Calculations on rhombohedral I5 Li1 Na4 [R-3m] (+2% biaxial strain in the (11-20) plane) with DFT-r2SCAN yield a hole mass (harmonic mean over directions) of 0.914 m_e, an energy relative to the unstrained cell of 2.530 meV/atom and a mean in-plane stress, positive in tension of 0.619 GPa. With DFT-r2SCAN, we obtain for MgPt7Sb2P2 [I4/mmm] a unscreened plasma energy of free electrons of 4.28 eV, a least unscreened plasma energy over polarisations of 3.25 eV, a lowest plasmon of 17.00 eV, a sunlight absorbed by an opaque piece of 37 %, a daylight through a 10 nm film of 16 % and a width of hyperbolic range of 0.00 eV. With r2SCAN shifted to the HSE06 gap, we obtain for SrTh(BO3)2 [R-3] a refractive index at long wavelengths of 1.72, an electronic permittivity of 2.97, a refractive index at 589 nm of 1.74, a birefringence at long wavelengths of 0.062, a birefringence at 589 nm of 0.066 and a Abbe number of 57. With HSE06 with spin–orbit coupling, we obtain for CaIr2P2 [P3221] a undoped Seebeck coefficient (a, 300 K) of -296 μV/K, a undoped Seebeck coefficient (a, 600 K) of -209 μV/K, a undoped Seebeck coefficient (a, 900 K) of -174 μV/K, a undoped Seebeck coefficient (c, 300 K) of 323 μV/K, a undoped Seebeck coefficient (c, 600 K) of 137 μV/K and a undoped Seebeck coefficient (c, 900 K) of 61 μV/K. Calculations on the (2 1 1) facet of cubic O8 Sn1 Zr3 [P-43m] (outermost layer half a plane of O, subsurface O, ZrSnO (out of ZrSnO2) and 2 Zr, from the bulk band edges) with DFT-HSE06 yield a surface electron affinity of 2.93 eV. Calculations on tetragonal Ba1 Fe1 La2 S5 [I4/mcm] with DFT-r2SCAN yield a shear modulus of 35.8 GPa, a Young's modulus of 90.1 GPa, a Poisson ratio of 0.26, a density of 4.83 g/cm³, a hydrostatic bulk modulus of 62.1 GPa and a universal anisotropy index of 0.03. With DFT-HSE06, we obtain for orthorhombic As1 Sb2 Sc4 Te1 [Cmmm] an elastic Debye temperature of 338.9 K. With r2SCAN+rVV10, we obtain for orthorhombic Ba5 Bi2 Ge1 [Pnma] a bulk over shear modulus of 1.60, a longitudinal sound speed of 2.82 km/s, a transverse sound speed of 1.65 km/s, a mean sound speed of 1.83 km/s, a Debye temperature of 157 K and a minimum lattice thermal conductivity of 0.28 W/(m K). With r2SCAN with HSE06 band edges, we obtain for a Ga_i center in cubic Al1 Ga3 P4 [P-43m] (remark: further charges may be stable) a transition level above valence band (+1/0) of 2.25 eV and a transition level below conduction band (+1/0) of 0.04 eV. With DFT-HSE06, we obtain for orthorhombic F3 O1 Rb1 V1 [Pbam] a calculated least direct gap of 4.38 eV. Calculations on kieserite-type MgSeO4·H2O with DFT-r2SCAN yield a vibrational free energy (50 K) of 131 meV/atom, a vibrational free energy (100 K) of 130 meV/atom, a vibrational free energy (200 K) of 123 meV/atom, a vibrational free energy (298 K) of 110 meV/atom, a vibrational free energy (600 K) of 42 meV/atom and a vibrational free energy (1000 K) of -96 meV/atom. With r2SCAN+rVV10, we obtain for tetragonal As2 Cd1 K2 Yb1 [P-4m2] a mean Bader charge (K) of 0.75 e, a mean Bader charge (Yb) of 1.34 e, a mean Bader charge (Cd) of 0.18 e and a mean Bader charge (As) of -1.51 e. With DFT-r2SCAN, we obtain for orthorhombic Ca2 Ge1 S4 [Ama2] an elastic constant (C44) of 21.2 GPa, an elastic constant (C55) of 16.3 GPa and an elastic constant (C66) of 16.2 GPa. With DD-RSH-CAM, we obtain for a Si_i center in Zn2SiO4 phase III (remark: further charges may be stable) a transition level above valence band (+2/0) of 5.49 eV and a transition level below conduction band (+2/0) of 1.57 eV. With DFT-r2SCAN, we obtain for rhombohedral Al1 Ge1 Te1 [R-3m] a volume of 29.1 Å³ per atom. Calculations on orthorhombic Al2 Co1 Cu1 [Pmc21] with PET-OMat-S (machine-learned potential) yield an energy of formation of -0.32 eV per atom. With r2SCAN+U, scaled to measurement, we obtain for orthorhombic Ca4 F5 N1 [Immm] an energy of Mn²⁺'s emission from r2SCAN+U of 1.84 eV. With DFT-r2SCAN, we obtain for a Sb_Mg center in cubic Ba2 Mg1 Mo1 O6 [Fm-3m] (1 in 4) (remark: doubtful) a substitution energy of 5.88 eV. With rVV10, we obtain for orthorhombic Ge3 Ti1 [Cmcm] a density of states within about 0.2 eV of the Fermi level of 0.440 states/eV per atom. Calculations on tetragonal Al24 Ca16 Cr3 O64 Sb1 [I-4] with DFT-r2SCAN yield a largest atomic moment of 0.08 μB, a magnetisation of 0.01 T, a size of the spin polarisation at Fermi level of 65 % and a lead of parallel spins over the best other order of 24 meV per magnetic atom. With r2SCAN+rVV10, we obtain for rhombohedral Hg1 In4 P4 S1 [R3m] a shear modulus of 29.8 GPa, a Young's modulus of 78.1 GPa, a Poisson ratio of 0.31, a density of 5.31 g/cm³, a hydrostatic bulk modulus of 68.6 GPa and a universal anisotropy index of 0.81. With DFT-r2SCAN, we obtain for trigonal La1 O6 Pd1 Sb1 [P-31c] an elastic constant (C11) of 250 GPa, an elastic constant (C12) of 131 GPa, an elastic constant (C13) of 105 GPa, an elastic constant (C33) of 175 GPa, an elastic constant (C44) of 59.5 GPa and an elastic constant (C15) of 19.2 GPa. With DFT-r2SCAN, we obtain for Sr2Pt7 [R-3m] an absorption of a small sphere in water (400 to 700 nm) of 17 μm²/μm³ and an absorption of a small sphere in water (700 to 1350 nm) of 4.2 μm²/μm³. With r2SCAN+rVV10, we obtain for tetragonal Cu1 Li1 O4 Sr2 [P4/mmm] an energy of formation of -2.21 eV per atom.